DFT results

crystal	symmetry	case	theory	energy of cleavage [J m⁻²]
PbCdI4	C2/m	atomically thin sheet, number of layers: 1	PET-OMat-S+D3(BJ) (machine-learned potential)	0.2
AsP3	Cm	atomically thin sheet, 2 monolayers	rVV10	0.4
RhPCl2	P3m1	atomically thin sheet, 2 monolayers	r2SCAN+rVV10	0.3
HfTe	P4/nmm	atomically thin sheet, 3 monolayers	rVV10	0.6
LuHCl	R-3m	atomically thin sheet, 3 monolayers	optPBE-vdW	0.3
ordered W0.4Mo0.6S2	Cm	atomically thin sheet, number of layers: 1	rVV10	0.5
YAsS4	P-1	atomically thin sheet, number of layers: 1	r2SCAN+D3(BJ)	0.3
Sn3S2Se4	C2/m	atomically thin sheet, 2 monolayers	DFT (LDA)	0.2
ZrGeSeTe3	Cmc2_1	atomically thin sheet, 2 monolayers	PET-MAD-S 1.6+D3(BJ) (machine-learned potential)	0.4
SiP	R3m	atomically thin sheet, 4 monolayers	r2SCAN+D3(BJ)	0.3
InGaS2Se	Cmc2_1	atomically thin sheet, number of layers: 1	PET-OMAD-S+D3(BJ) (machine-learned potential)	0.5
Ti2PdS6	P-1	sheet, 3 layers	PET-OMAD-S+D3(BJ) (machine-learned potential)	0.8
WMoSSe3	Pmc21	sheet, 1 layer	HSE06+D3	0.4
ScSbSe3	R3m	atomically thin sheet, number of layers: 1	rVV10	0.4
Pt4S3Se3Te2	Cm	sheet, 1 layer	r2SCAN+D3(BJ)	0.5
CuC4NH3I	P-1	atomically thin sheet, number of layers: 1	r2SCAN+D3(BJ)	0.3
VSe2	Cmce	sheet, 4 layers	rVV10	0.5
orthorhombic SiP2	Pnma	sheet, 2 layers	rVV10	0.4
Ti3VTe8	R-3m	atomically thin sheet, 2 monolayers	rVV10	0.4
ordered MgBr0.5I1.5	Pm	atomically thin sheet, number of layers: 1	rVV10	0.2
H3OBr	R3m	atomically thin sheet, 2 monolayers	HSE06+D3	0.2
NbTi2Mo2S10	Cm	atomically thin sheet, 2 monolayers	r2SCAN+D3(BJ)	0.5
ordered HfS0.25Se1.5Te0.25	Cm	atomically thin sheet, number of layers: 1	r2SCAN+D3(BJ)	0.3